Calculated properties

With DFT-r2SCAN, we obtain for SiB5C (Cm) a magnetic moment per atom of 0.00 μ_B/atom.

With DFT-HSE06, we obtain for MnFeSn (Pnma) (-3.6% biaxial strain in the (001) plane, other dimensions held) a magnetic moment per atom of 2.05 μ_B/atom.